DFT results

Q: What does r2SCAN+U give for Mn<sub>2</sub>O<sub>7</sub>Sm<sub>2</sub> in Fd-3m?
A: The ω<sub>max</sub>(Γ) without LO-TO splitting is 658 1/cm, the strength of the most intense infrared absorption line normalised to the summed strength of all lines is 64 %, the I<sub>IR</sub> of the most intense line is 8426 km/mol per formula unit, the volume-normalised total infrared band strength is 102.85 km/mol per Å³ and the position of the strongest IR band is 427 1/cm.